{"formula": "LaIrCuSi2", "sg": "I-4m2", "xc": "r²SCAN", "volume [Å³ per atom]": 17.4}
{"formula": "In₃SbTe₂ (indium antimony telluride)", "sg": "No. 71", "case": "(011) slab, Te termination above In and Sb and, on the other side, In termination above Te, In and Sb", "xc": "r²SCAN+rVV10", "mean surface energy [J/m²]": 0.54, "mean tensile surface stress averaged over directions [N/m]": 0.8}
{"formula": "YCu₄P₂", "sg": "No. 136", "xc": "r²SCAN", "interband ε2 (3 eV)": 14, "interband ε2 (5 eV)": 7.8}
{"formula": "orthorhombic BaMgF₄ (010)/orthorhombic Sb₂Se₃ (100)", "xc": "r²SCAN+rVV10 with HSE06 band edges", "valence offset (film less substrate) [eV]": -4.83, "conduction offset (film less substrate) [eV]": 3.29}
{"formula": "CaIn₂Ga₂", "sg": "No. 139", "xc": "r²SCAN", "elastic constant (C11) [GPa]": 60.7, "elastic constant (C12) [GPa]": 56.5, "elastic constant (C13) [GPa]": 31.5, "elastic constant (C33) [GPa]": 104, "elastic constant (C44) [GPa]": 20.1, "elastic constant (C66) [GPa]": 16.4}
{"formula": "NiGaAl", "sg": "No. 216", "xc": "HISS", "volume [Å³ per atom]": 14.7}
{"formula": "amorphous TeO2", "case": "interstitial F, mean over sites", "xc": "HSE06", "remark": "this method missed its lab check; a learned potential made the glass", "vertical level above valence band (charge 0 to -1) [eV]": 2.32, "vertical level below conduction band (charge 0 to -1) [eV]": 1.60}
{"formula": "1T-vanadium(IV) selenide", "sg": "No. 164", "xc": "vdW-DF3-opt2", "elastic constant C33 [GPa]": 45.6, "elastic constant C44 [GPa]": 19.0, "elastic constant C66 [GPa]": 54.9}
{"formula": "Ga₂Ge₂O₇", "sg": "No. 12", "xc": "r²SCAN", "elastic constant (C11) [GPa]": 281, "elastic constant (C12) [GPa]": 164, "elastic constant (C13) [GPa]": 137, "elastic constant (C22) [GPa]": 218, "elastic constant (C23) [GPa]": 111, "elastic constant (C33) [GPa]": 276}
{"formula": "SrIrIn₄", "sg": "No. 51", "case": "neutral Sr vacancy, Sr-rich", "xc": "r²SCAN", "unrelaxed formation energy [eV]": 2.96, "change of net moment [μB]": 0.0}
{"formula": "Y2HfN3", "sg": "Immm", "xc": "PBEsol + spin-orbit coupling", "resistivity at 300 K (a) [μΩ cm]": 15, "resistivity at 300 K (b) [μΩ cm]": 14, "resistivity at 300 K (c) [μΩ cm]": 15}
{"formula": "NaAgF₂", "sg": "No. 166", "xc": "HSE06+BSE", "binding energy of the lowest direct exciton [eV]": 1.839, "energy of the lowest bright exciton [eV]": 3.736, "refractive index at 589 nm with excitons": 1.983}